Simulation summary

| Compound | Symmetry | Method | Fermi-level density of states [per eV per atom] |
|---|---|---|---|
| In2 Sr1 Y1 | P4/mmm | DFT (r2SCAN) | 0.55 |